r²SCAN predicts that Ba2ZnPdO4 in C2/c has a volume of the unit cell of 524.8 Å³ and a number of atoms in the cell of 32.

PET-MAD-S 1.6 (machine-learned potential) predicts that Sc₂Ga₃Sb₅ in Imm2 has a volume of the unit cell of 635.1 Å³ and a number of formula units Z of 2.